LiGeSbTe3 (P3m1) was studied in r²SCAN, where its formation energy per atom equals -0.3 eV/atom.

monoclinic ThMgBr$_{6}$ (#12) was studied in r²SCAN+rVV10 (remark: doubtful: it includes the strain energy of another functional's geometry), where its formation energy per atom equals -2.0 eV/atom.

Within r²SCAN, tetragonal BiPd$_{2}$Ti (#123) is found to have a formation energy per atom of -0.4 eV/atom.

Within r²SCAN, cubic SnFeNb (#216) is found to have a formation energy per atom of 0.0 eV/atom.

Within r²SCAN, monoclinic Ca$_{3}$TeSe$_{2}$ (#11) is found to have a formation energy per atom of -2.2 eV/atom.

rhombohedral HfTaAs$_{3}$O$_{12}$ (#161) was studied in r²SCAN, where its formation energy per atom equals -2.1 eV/atom.

tetragonal ScCaSe$_{2}$ (#123) was studied in MACE-MPA-0 (machine-learned potential), where its formation energy per atom equals -1.7 eV/atom.

Within WC, LuMoN3 (Ama2) (remark: doubtful: it includes the strain energy of another functional's geometry) is found to have a formation energy per atom of -0.9 eV/atom.